YMO in P6_3cm; r2SCAN (remark: the magnetic order is undecided); magnetic moment per formula unit 1.33 μB
Al3Mn in Pm-3m; r2SCAN (remark: other calculations of this phase find no net moment); magnetic moment 3.35 μB per formula unit
double perovskite Ca2FeMoO6; PBE+U; magnetic moment 0.00 μB/formula unit
Nb2Ni6B7 in P-3; PBE; net moment 0.00 μB per formula unit
Li2La2Si3 in Cmcm; r2SCAN; total spin moment per formula unit 0.00 μB
PdSiSe3 in P4/m; rev-vdW-DF2; magnetic moment 0.00 μB/formula unit
EuPdZn in Pnma; r2SCAN; total spin moment 7.12 μB/formula unit
rutile manganese difluoride; PBE (remark: in its own antiferromagnetic order); net magnetic moment 0.00 μB/formula unit